We ran DFT-HSE06 on Ge in place of Si at the interface of TiSi(001) on Si(111) (1.95×10¹⁴ per cm²) (remark: an idealized interface; the same calculation in r2SCAN failed its lab check) and found that its shift of the electron barrier (doped less clean) is -0.01 eV.